Simulation summary

crystal, symmetry, case, theory, result
Al2 B1 P3, I-4m2, uniaxially strained by -1% along [100], DFT-PBEsol, lowest optical phonon at the zone centre (negative if imaginary) 116.6 cm⁻¹; mean lattice thermal conductivity at 300 K 44.95 W/(m K); lattice thermal conductivity across the c axis at 300 K 50.47 W/(m K); mean lattice thermal conductivity at 300 K with a single isotope of each element 45.32 W/(m K)
Ba1 Cu2 Se2, I4/mmm, -, DFT-r2SCAN, "share of the other modes' expansion at 300 K that stiffening modes cancel, by r2SCAN 0.0 %"
C3 Hf1 Ta2, I4/mmm, -, DFT-r2SCAN, lowest optical phonon at the zone centre (negative if imaginary) 139.4 cm⁻¹
F5 Hg4 Sc1, Cmmm, -, r2SCAN with independent particles and HSE06's gap, spread of the onset of absorption between polarisations 0.27 eV